Calculated properties

crystal, symmetry, theory, result
tetragonal NbRuCu, I4mm, AM05, density of electronic states g(E) within roughly 0.2 eV on either side of the Fermi level 0.738 states/eV per atom; average Fermi velocity 2.050 10⁵ m/s
orthorhombic LaPdMgGa₂, F222, r2SCAN+SOC, density of electronic states g(E) within roughly 0.2 eV on either side of the Fermi level 0.696 states/eV per atom